Calculated properties

[r²SCAN] tetragonal MgMoPd6 in P4/mmm, #123, Li incorporated on the Pd sublattice (Li_Pd) (next to 4 Mo and 8 Pd), 1 of 24 replaced: DOS within ~0.4 eV of E_F = 0.541 states/eV per atom
[strained cells' stresses (r2SCAN)] orthorhombic sodium gallate in Pna2_1, #33: longitudinal modulus M passed to AMSET = 128 GPa
[r²SCAN] Pd12In3Bi in P4/mmm: formation energy per atom = -0.43 eV/atom
[PBEsol] monoclinic TiCr3C2N2 in C2/m, #12: formation energy per atom = -0.57 eV/atom
[r²SCAN] Hf3Zr3AlBi2 in P-62m: wavelength of the reflectance dip = 470 nm, reflectivity at the dip = 41 %
[r2SCAN+rVV10] hexagonal SrSb in P-62m, #189: N_4d(E_F) of Sr in states/(eV·Sr atom) = 0.013, N_5s(E_F) of Sb in states/(eV·Sb atom) = 0.002, N_5p(E_F) of Sb in states/(eV·Sb atom) = 0.041
[r²SCAN] trigonal HfAl4C4 in P-3m1, #164, dilute Fe impurity (remark: it replaces Al): enthalpy of solution at saturation = 1.64 eV, relaxation volume ΔV_rel = -0.6 Å³ per solute atom, solute magnetic moment = 3.0 μB
[SevenNet-0 (machine-learned potential)] rhombohedral ordered Ba0.8Sr0.2Te in R-3m, #166 (remark: without LO-TO splitting): highest phonon wavenumber at q = 0 (without LO–TO splitting) = 103 cm⁻¹
[r²SCAN] tetragonal La5PdGa4 in P4/mmm, #123: N_5d(E_F) of La in states/(eV·La atom) = 0.48, N_4f(E_F) of La in states/(eV·La atom) = 0.074, N_4d(E_F) of Pd in states/(eV·Pd atom) = 0.11, N_4s(E_F) of Ga in states/(eV·Ga atom) = 0.035, N_4p(E_F) of Ga in states/(eV·Ga atom) = 0.28
[r2SCAN+rVV10 with HSE06 band edges] SnPO3F in P21/c, Li on Sn's site (remark: further charges may be stable): (−/0) level relative to the valence band maximum = 1.29 eV, (−/0) level's depth below the conduction band minimum = 3.16 eV
[rSCAN] gallium antimonide, film, in (100) orientation,, t ≈ 14 Å, outermost Sb atoms replaced with As: DOS within ~0.2 eV of E_F = 0.337 states/eV per atom
[r²SCAN] monoclinic LaCl2F in C2/c, #15: E_hull = 20 meV/atom, atomisation energy per atom = 5.20 eV/atom, density = 3.94 g/cm³
[r2SCAN+U] monoclinic BiCo4O8 in C2/m, #12: total spin magnetic moment with spin-orbit coupling = 1.00 μB per formula unit
[r²SCAN] VFeAlC in P-3m1: vanadium 3d occupation number per atom = 3.9, V 3d-band center vs. E_F (occupied states) = -2.69 eV, iron 3d occupation number per atom = 6.7, Fe 3d-band center vs. E_F (occupied states) = -3.09 eV, aluminum 3p occupation number per atom = 2.3, Al 3p-band center vs. E_F (occupied states) = -3.97 eV
[MACE-MPA-0 (machine-learned potential)] rhombohedral Nb2AuC in R-3m, #166, ε_biax = +0.5% in the (10-10) plane: lowest zone-center optical phonon frequency (negative if imaginary) = 66.73 cm⁻¹
[r²SCAN] tetragonal Ti4Ni4Ge7 in I4/mmm, #139, (301) facet, nonmagnetic calculation: work function = 4.66 eV
[r2SCAN + spin-orbit coupling] orthorhombic BaSr2As4 in Fdd2, #43: r²SCAN energy gap with spin-orbit interaction = 0.81 eV
[r²SCAN] tetragonal Ti4Nb3Bi in P4/mmm, #123: N_3d(E_F) of Ti in states/(eV·Ti atom) = 0.74, N_4d(E_F) of Nb in states/(eV·Nb atom) = 0.66, N_6s(E_F) of Bi in states/(eV·Bi atom) = 0.014, N_6p(E_F) of Bi in states/(eV·Bi atom) = 0.14
[r2SCAN+rVV10] orthorhombic Sr2GaBiSb in Pmmn, #59: V_zz(Sb) = 21.6 ×10²¹ V/m², EFG asymmetry (Sb) = 0.38, absolute value of eQV_zz/h at the antimony nucleus = 284 MHz, Sb NQR frequency ν_NQR (highest line) = 82.8 MHz
[HSE06 + spin-orbit coupling] In0.5Ga0.5P/Al0.9375Ga0.0625As on GaAs(001): conduction band step from In0.5Ga0.5P to Al0.9375Ga0.0625As = -0.016 eV, valence band step from Al0.9375Ga0.0625As to In0.5Ga0.5P = 0.044 eV, computed E_g(In0.5Ga0.5P) = 1.940 eV, computed E_g(Al0.9375Ga0.0625As) = 1.968 eV
[r²SCAN] Dy4O4(BO3)Cl in P21/c: Bader volume averaged over Dy sites = 13.7 Å^3, Bader volume averaged over B sites = 1.5 Å^3, Bader volume averaged over O sites = 14.0 Å^3, Bader volume averaged over Cl sites = 27.0 Å^3
[r2SCAN+rVV10 with HSE06 band edges] orthorhombic ordered Hg0.5Zn0.5Se in Pna2_1, #33, Zn antisite on the Hg site (Zn_Hg), at the allowed chemical potentials that minimize its formation energy: E_f(q = 0, E_F = E_VBM) = 0.04 eV
[r2SCAN+rVV10] Mg2InAsTe2 in Cmc21: average volume per atom = 31.6 Å³ per atom
[r²SCAN] monoclinic barium selenate in P2_1/c, #14, evaluated at temperature T = 300 K: phonon frequency at 90% of cumulative κ_lat (grain size 100 nm) = 387 cm⁻¹